Computed values

r2SCAN gives SeSn2Te in Pmmn a unit cell volume of 237.9 Å³, a number of formula units Z of 2 and a volume per atom of 29.74 Å³. PET-MAD-S 1.6 (machine-learned potential) predicts that Sr4CaZn in P4/mmm has a unit cell volume of 266.3 Å³, a number of formula units Z of 1 and a volume per atom of 44.38 Å³. r2SCAN gives Cl4HgLu2O2 in P-3m1 a unit cell volume of 192.2 Å³ and a number of formula units Z of 1. PBE+D4 predicts that SeTeZn2 in P-4m2 has a unit cell volume of 102.9 Å³, a number of atoms in the cell of 4 and a volume per atom of 25.73 Å³.